Computed values

ScIn3B3 (space group R3m)
functional: PET-OMat-S (machine-learned potential)
conventional cell volume (hexagonal axes): 444.6 Å³
number of atoms in the cell: 21

monoclinic ordered LaI0.5Br2.5 (space group Cm, #8)
functional: rVV10
conventional cell volume (16 atoms): 527.9 Å³